{"compound": "Ir4Sb4TeS3", "space_group": "R3", "method": "LDA", "unit cell volume (hexagonal axes) [Å³]": 675.1, "number of formula units Z": 3}
{"compound": "GeSi11", "space_group": "P3m1", "method": "PBE", "unit-cell volume [Å³]": 248.5, "number of atoms in the cell": 12}
{"compound": "NPtTi3", "space_group": "Cmcm", "method": "r²SCAN", "unit-cell volume (20 atoms) [Å³]": 273.4}
{"compound": "Ag4Li4PtSn3", "space_group": "P3m1", "method": "r²SCAN", "cell volume (Z = 1) [Å³]": 207.6}
{"compound": "F6MoPb", "space_group": "P312", "method": "HSE06", "unit-cell volume (Z = 1) [Å³]": 141.2, "volume per atom [Å³]": 17.65}
{"compound": "F6LiV2", "space_group": "P4_2nm", "method": "PBE+U", "volume of the conventional unit cell (18 atoms) [Å³]": 213.7}
{"compound": "CsSrCl3", "space_group": "Cmcm", "method": "r²SCAN", "unit-cell volume (Z = 4) [Å³]": 689.2}
{"compound": "HfIr2Mn", "space_group": "Fm-3m", "method": "HSE06", "conventional cell volume [Å³]": 254.7, "number of formula units Z": 4}
{"compound": "AsP3S2Y6", "space_group": "C2/m", "method": "r²SCAN", "unit cell volume (24 atoms) [Å³]": 543.6}
{"compound": "Se5Ti", "space_group": "Cmcm", "method": "r²SCAN+D4", "unit cell volume [Å³]": 590.2, "number of atoms in the cell": 24}
{"compound": "C4HfMoZr2", "space_group": "P2/m", "method": "PBEsol", "volume of the unit cell [Å³]": 94.56, "number of formula units Z": 1}
{"compound": "Hf4ZrC5", "space_group": "I4/m", "method": "r²SCAN+rVV10", "conventional cell volume (20 atoms) [Å³]": 250.6}
{"compound": "O6Tl3Y", "space_group": "Ia-3", "method": "HSE06", "volume of the conventional unit cell [Å³]": 1185, "number of formula units Z": 8, "volume per atom [Å³]": 14.81}
{"compound": "GaSe2", "space_group": "Pm", "method": "r²SCAN+rVV10", "cell volume [Å³]": 150.7, "number of atoms in the cell": 6}
{"compound": "BaBiMg2Sb", "space_group": "P3m1", "method": "PET-OMAD-S (machine-learned potential)", "unit cell volume (5 atoms) [Å³]": 162.4}
{"compound": "AlSe2Sn", "space_group": "I4/mcm", "method": "PBEsol", "unit cell volume [Å³]": 407.8, "number of atoms in the cell": 16}